At the r2SCAN with HSE06 band edges level, B at the C position (B_{C}) in SiC (silicon carbide) [P6_3mc] (Wyckoff 2a (0, 0, 0.17), at the chemical potential limit that most favors the defect) shows a formation energy with Fermi level at valence band top (charge +1) of 1.43 eV, a formation energy with Fermi level at valence band top (charge 0) of 1.90 eV and a formation energy with Fermi level at valence band top (charge -1) of 2.92 eV.
According to r2SCAN with HSE06 band edges, a Ba self-interstitial (Ba_{i}) in Ba3Hf2O7 [I4/mmm] (in the growth regime where the defect forms most readily) has a formation energy with Fermi level at valence band top (charge 0) of 6.32 eV.
At the r2SCAN with HSE06 band edges level, a F-site vacancy (V_{F}) in Ba2Y(CO3)2F3 [Pbcn] (Wyckoff 4c, x = 0, y = 0.1, z = 0.25, in the chemical potential limit that most favors the defect) (remark: further charges may be stable) shows a formation energy with Fermi level at valence band top (charge +1) of -2.68 eV, a formation energy with Fermi level at valence band top (charge 0) of 2.61 eV and a formation energy with Fermi level at valence band top (charge -1) of 8.52 eV.
According to r2SCAN with HSE06 band edges, N at the S position (N_{S}) in AgCu2PS4 [I-42m] (in the growth regime where the defect forms most readily) (remark: further charges may be stable) has a formation energy with Fermi level at valence band top (charge +1) of 2.92 eV and a formation energy with Fermi level at valence band top (charge -1) of 2.86 eV.
According to r2SCAN+rVV10 with HSE06 band edges, Al at the Zn position (Al_{Zn}) in CdZn2Te3 [Cc] (Wyckoff 4a (0.0, 0.42, 0.0), at the chemical potential limit that most favors the defect) has a formation energy with Fermi level at valence band top (charge +1) of -0.90 eV, a formation energy with Fermi level at valence band top (charge 0) of 1.10 eV and a formation energy with Fermi level at valence band top (charge -1) of 3.37 eV.
At the r2SCAN with HSE06 band edges level, N on O's site in Cd2ZnO3 [Imm2] (site 2b at 0 0.5 0.72, in the growth that favours it most) (remark: further charges may be stable) shows a formation energy with Fermi level at valence band top (charge +2) of 2.03 eV, a formation energy with Fermi level at valence band top (charge 0) of 2.97 eV and a formation energy with Fermi level at valence band top (charge -1) of 4.44 eV.
According to r2SCAN with HSE06 band edges, interstitial Al in sillimanite (Al2SiO5) [Pnma] (in the growth that favours it most) (remark: further charges may be stable) has a formation energy with Fermi level at valence band top (charge +3) of -6.92 eV, a formation energy with Fermi level at valence band top (charge +2) of -2.41 eV, a formation energy with Fermi level at valence band top (charge +1) of 2.45 eV and a formation energy with Fermi level at valence band top (charge 0) of 7.64 eV.
At the r2SCAN with HSE06 band edges level, Li at an interstitial site (Li_{i}) in celestine (strontium sulfate) [Pnma] (in the growth regime where the defect forms most readily) (remark: further charges may be stable) shows a formation energy with Fermi level at valence band top (charge +1) of -3.28 eV.